First-principles data

Mn2Ir6B in Fm-3m by r2SCAN meta-GGA → g(E_F) 0.68 per eV per atom
Sr3Au3Sn2 in Cmcm by r2SCAN meta-GGA → g(E_F) 0.54 per eV per atom